Calculated properties

| compound | symmetry | case | functional | remark | result |
|---|---|---|---|---|---|
| Co1 Ge2 Ir3 | #187 | at a pressure of 6 GPa | PBEsol+DMFT | - | calculated bandgap energy 0.00 eV |
| Mn1 Ni2 Pt1 | #123 | neutral oxygen interstitial defect, 32 atoms/cell | N12 | - | D(E) averaged from about 0.4 eV below to about 0.4 eV above EF 1.044 states/eV per atom; near-EF spin polarization 7.17 %; net magnetic moment of the simulation cell (spin only) 37.96 μ_B; maximum spin magnetic moment on a single atom 3.328 μ_B |
| Ga3 O14 Sb1 Si2 Sr3 | #150 | antimony vacancy | r²SCAN with HSE06 band edges | - | zero-phonon line for electron capture in charge state -1 2.77 eV; lattice reorganization energy λ (e⁻ capture, initial q = -1) 3.62 eV |
| Sn2 Y1 Zn1 | #129 | (001) surface, terminated by 2 Sn over Y | r2SCAN | - | vacuum work function 4.66 eV |
| In1 S5 Sn4 | #87 | - | r2SCAN | - | interband contribution to ε2 at 3 eV 22; interband contribution to ε2 at 5 eV 6.8 |
| Fr1 Gd1 O2 | #194 | - | r2SCAN | - | calculated bandgap energy 3.12 eV |
| Mg3Ir2In2 | R-3m | - | r2SCAN | metallic, and in good metals electrons carry most of the heat | Pugh's ratio B/G 3.64; longitudinal sound velocity vL 3.99 km/s; shear-wave speed cs 1.79 km/s; Debye velocity 2.02 km/s; θ_Debye 226 K; lower limit of lattice thermal conductivity 0.60 W/(m·K) |
| Al1 Nb2 V3 | #166 | under biaxial strain of -1.2% in the (11-20) plane | HSE12s | - | calculated bandgap energy 0.00 eV |
| Ba2 Cu1 Pd1 Sn4 | #38 | - | r2SCAN | - | Drude plasma frequency 3.89 eV; r.m.s. Fermi speed 6.16 ×10⁵ m/s; product of electrical resistivity ρ and carrier mean free path λ 20.7 ×10⁻¹⁶ Ω m²; lowest free-carrier plasma energy 2.93 eV; largest principal plasma frequency 4.52 eV; resistivity × MFP along the best axis 15.0 ×10⁻¹⁶ Ω m² |
| In1 O8 Rb1 Se2 | #148 | - | r2SCAN | - | 4p orbital population per Se atom (occupied states) 1.4; VBM-referenced center of mass of the occupied Se 4p partial DOS -5.03 eV; 2p orbital population per O atom (occupied states) 4.9; VBM-referenced center of mass of the occupied O 2p partial DOS -1.92 eV |
| Na3Y3TeS8 | R-3m | - | r²SCAN shifted to the HSE06 gap | - | RI (long-wavelength limit) 2.51; clamped-ion dielectric permittivity ε(∞) 6.31; RI at 589 nm 2.81; long-wavelength birefringence 0.259; birefringence Δn at 589 nm 0.432; lowest photon energy with direct absorption coefficient α_dir ≥ 1 μm⁻¹ 2.65 eV |
| As1 Au1 Te1 | #46 | - | r²SCAN+rVV10 | - | mean Au Bader volume 22.7 Å³; mean As Bader volume 23.4 Å³; mean Te Bader volume 30.7 Å³ |
| Cu2 Fe1 O4 | #141 | - | r²SCAN+U | - | abs. cross section per particle volume (small sphere in water, 400–700 nm) 7.3 μm²/μm³; abs. cross section per particle volume (small sphere in water, 700–1350 nm) 4.7 μm²/μm³ |
| Gd2 O5 Ti1 | #14 | - | r2SCAN | - | O a-axis RMS displacement at 298 K 0.096 Å; u_rms(O) along b at 298 K 0.083 Å; root-mean-square displacement of oxygen along the c axis at 298 K 0.096 Å |
| magnesium molybdate | #15 | - | LDA | doubtful: it includes the strain energy of another functional's geometry | ΔE relative to Cmcm -17.37 meV atom⁻¹ |
| dicopper tin trisulfide | #44 | (010) surface, 5.7 Å thick film | HSE06 | - | calculated bandgap energy 1.45 eV |
| La1 Si3 Y1 | #63 | - | r2SCAN | - | calculated bandgap energy 0.00 eV |
| Ba1 Sb2 Sn1 Zn1 | #36 | - | r2SCAN | - | lattice parameter a 4.762 Å; unit-cell parameter b 17.84 Å; lattice parameter c 7.483 Å; theoretical density 5.903 g/cc; mean nearest-neighbour distance 2.964 Å; mean nearest-neighbour (NN) distance of barium for a coordination number of 11 3.740 Å |
| Cs2MnCdBr6 | P-6m2 | 2 + 2 superlattice | LDA+U | not the ground state | volume 30.5 Å³ per atom |
| As3 Ge2 P1 Zn2 | #5 | aluminum replacing germanium, defect formation energy minimized over growth conditions | r²SCAN with HSE06 band edges | - | defect formation energy of the 0 charge state for EF at the valence band edge 0.57 eV; defect formation energy of the -1 charge state for EF at the valence band edge 0.59 eV |
| La2 P1 Pd2 Sn1 | #187 | - | r2SCAN | - | shortest Pd–P bond length 2.56 Å; shortest Pd–Sn bond length 2.56 Å; shortest La–Pd bond length 3.20 Å |
| Ag1 Co4 | #87 | - | PET-OMat-S (machine-learned potential) | - | shear modulus (VRH average) 59.49 GPa; VRH Young's modulus 158.8 GPa; C11 226.4 GPa; C12 111.2 GPa; C13 139.5 GPa; C33 204.9 GPa |
| Al1 In1 Pd3 | #11 | - | r2SCAN | - | 4d orbital population per Pd atom (occupied states) 9.4; mean energy of the filled palladium 4d states measured from the Fermi level -3.21 eV; 5s orbital population per In atom (occupied states) 1.1; mean energy of the filled indium 5s states measured from the Fermi level -5.96 eV; 5p orbital population per In atom (occupied states) 1.9; mean energy of the filled indium 5p states measured from the Fermi level -3.54 eV |
| Bi1 Ca8 In2 | #71 | - | r2SCAN | - | 6p orbital population per Bi atom (occupied states) 4.8; mean energy of the filled bismuth 6p states measured from the Fermi level -3.06 eV |